DFT results

Co5 Sc1 (space group P6/mmm) by DFT (PBE) => total magnetic moment 7.07 μB per formula unit
Fe5 Ge2 Si1 (space group Fmmm) by DFT (r2SCAN) (remark: not the ground state) => net magnetic moment 0.00 μB per formula unit
Pb2Cu3B4O11 (space group P2/c) by r2SCAN+U => magnetic moment per formula unit 1.0 μB
Co1 Mn2 O4 S2 (space group Cm) by rVV10 (remark: another spin order may be lower) => magnetic moment per formula unit 5.05 μB
Li3AgH (space group P4/mmm) by DFT (r2SCAN) => M_tot per f.u. 0.00 μ_B
F6 Ga1 Mn1 (space group R-3) by WC (remark: another spin order may be lower) => magnetic moment 4.0 μB per formula unit
Al1 Mg1 Nd3 S7 (space group P63) by DFT (r2SCAN) (remark: 4f moments left out) => net magnetic moment 0.00 μB per formula unit
F6 Fe1 Mg1 Sn1 (space group C2) by DFT (r2SCAN) => magnetic moment per formula unit 4.00 μB
Cu3Au-type MnPt3 by LDA (VWN) => magnetic moment 4.11 μB per formula unit
K1 Li1 O7 P2 Zn1 (space group P21/c) by DFT (r2SCAN) => total magnetic moment 0.00 μB per formula unit
B1 C1 Mn3 (space group Cmcm) by DFT (r2SCAN) => total spin moment per formula unit 7.36 μB
Nb1 O15 P5 (space group P1) by DFT (r2SCAN) => total magnetic moment 0.00 μB per formula unit
Ac4FeAl3O12 (space group R-3m) by r2SCAN+U => total magnetic moment 0.00 μB/formula unit
As4 Cu1 Ga1 Si2 (space group I-4) by DFT (r2SCAN) => total magnetic moment 0.00 μB per formula unit
MnFeNi4 (space group Pmmm) by DFT (PBEsol) (remark: doubtful: it relaxed to a cell whose proportions differ from the given one's by over 8%; another spin order may be lower) => total magnetic moment 5.83 μB per formula unit
Mn1 Ni6 Sb1 (space group P-6m2) by DFT (r2SCAN) => net moment 6.55 μB/formula unit
In2 Mn3 O8 (space group C2/m) by r2SCAN+U => total magnetic moment per formula unit 0.00 μB
Co1 Mn3 O8 Tl1 (space group R-3m) by r2SCAN+rVV10 => net magnetic moment 6.00 μB/formula unit
Ag4 Mg1 Sn1 Te4 (space group Cm) by HSEsol => net magnetic moment 0.00 μB per formula unit
In7 Ni8 O24 Sn1 (space group R3) by DFT (r2SCAN) => magnetic moment per formula unit 9.00 μB
ZrMoCo6 (space group Pmm2) by DFT (PBE) (remark: another spin order may be lower) => magnetic moment 3.74 μB per formula unit
wurtsalt ZnZrN2 (space group P3m1) by hybrid DFT (HSE06) => magnetic moment per formula unit 0.00 μB
Na7Ni3O10 (space group C2/m) by r2SCAN+U => net moment per formula unit 1.0 μB
Fe1 Ir4 (space group R-3m) by BLYP (remark: another spin order may be lower) => total spin moment 2.60 μB per formula unit